{"compound": "Fe2PdSb6", "space_group": "P21", "system": "double counting: fixed, bands: r2scan, kelvin: 400", "method": "r²SCAN+DMFT at 400 K with a fixed double counting", "percentage of magnetic-ion-derived states at the poorer edge of the DMFT gap E_g, reported as 0 if E_g is zero or set by a wide band [%]": 0.00}
{"compound": "monoclinic V11MnN6H2", "space_group": "Pm, no. 6", "method": "r²SCAN+DMFT at 600 K", "percentage of magnetic-ion-derived states at the poorer edge of the DMFT gap E_g, reported as 0 if E_g is zero or set by a wide band [%]": 0.00}
{"compound": "hexagonal Ni2Fe3Si3", "space_group": "P63/mcm, no. 193", "system": "double counting: fixed, bands: r2scan, kelvin: 600", "method": "r²SCAN+DMFT at 600 K with a fixed double counting", "percentage of magnetic-ion-derived states at the poorer edge of the DMFT gap E_g, reported as 0 if E_g is zero or set by a wide band [%]": 0.00}
{"compound": "tetragonal Co4Fe3Ge", "space_group": "P4/mmm, no. 123", "system": "double counting: fixed, bands: r2scan, kelvin: 600", "method": "r²SCAN+DMFT at 600 K with a fixed double counting", "percentage of magnetic-ion-derived states at the poorer edge of the DMFT gap E_g, reported as 0 if E_g is zero or set by a wide band [%]": 0.00}
{"compound": "rhombohedral Cr3Mg2LuS8", "space_group": "R-3m, no. 166", "method": "r²SCAN+DMFT at 600 K", "percentage of magnetic-ion-derived states at the poorer edge of the DMFT gap E_g, reported as 0 if E_g is zero or set by a wide band [%]": 52}
{"compound": "G-phase Al16Co7Ti6", "method": "PBEsol+DMFT at 600 K with a fixed double counting", "percentage of magnetic-ion-derived states at the poorer edge of the DMFT gap E_g, reported as 0 if E_g is zero or set by a wide band [%]": 0.00}
{"compound": "orthorhombic Fe2NbLiP2", "space_group": "Pmma, no. 51", "system": "double counting: fixed, bands: r2scan, kelvin: 600", "method": "r²SCAN+DMFT at 600 K with a fixed double counting", "percentage of magnetic-ion-derived states at the poorer edge of the DMFT gap E_g, reported as 0 if E_g is zero or set by a wide band [%]": 0.00}
{"compound": "cubic Al16Rh7Zr6", "space_group": "Fm-3m, no. 225", "method": "PBEsol+DMFT at 600 K with a fixed double counting", "percentage of magnetic-ion-derived states at the poorer edge of the DMFT gap E_g, reported as 0 if E_g is zero or set by a wide band [%]": 0.00}
{"compound": "orthorhombic Al2Mn3B2", "space_group": "Cmmm, no. 65", "method": "r²SCAN+DMFT at 600 K with a fixed double counting", "percentage of magnetic-ion-derived states at the poorer edge of the DMFT gap E_g, reported as 0 if E_g is zero or set by a wide band [%]": 0.00}
{"compound": "cubic ZnPd2Ti", "space_group": "Fm-3m, no. 225", "system": "double counting: fixed, bands: pbesol, kelvin: 600", "method": "PBEsol+DMFT at 600 K with a fixed double counting", "percentage of magnetic-ion-derived states at the poorer edge of the DMFT gap E_g, reported as 0 if E_g is zero or set by a wide band [%]": 0.00}
{"compound": "orthorhombic Co2GeS4", "space_group": "Pmn21, no. 31", "system": "double counting: following, bands: pbesol, kelvin: 600", "method": "PBEsol+DMFT at 600 K", "percentage of magnetic-ion-derived states at the poorer edge of the DMFT gap E_g, reported as 0 if E_g is zero or set by a wide band [%]": 59}
{"compound": "hexagonal ZnMn2C", "space_group": "P63/mmc, no. 194", "system": "double counting: fixed, bands: pbesol, kelvin: 600", "method": "PBEsol+DMFT at 600 K with a fixed double counting", "percentage of magnetic-ion-derived states at the poorer edge of the DMFT gap E_g, reported as 0 if E_g is zero or set by a wide band [%]": 0.00}